Within DFT-r2SCAN, As1 Ga1 Pd3 in #26 is found to have a ρ × λ (worst axis) of 27.1 ×10⁻¹⁶ Ω m².

Within DFT-r2SCAN, Au1 Cu2 Pt3 in #70 is found to have a ρ × λ (worst axis) of 21.0 ×10⁻¹⁶ Ω m².